- Bi₅Rh₃Ce₂ in Cmc2₁, orthorhombic: r²SCAN Ce-5d N(E_F) per eV per Ce atom 0.27, Ce-4f N(E_F) per eV per Ce atom 0.46, Rh-4d N(E_F) per eV per Rh atom 0.41, Bi-6s N(E_F) per eV per Bi atom 0.053, Bi-6p N(E_F) per eV per Bi atom 0.27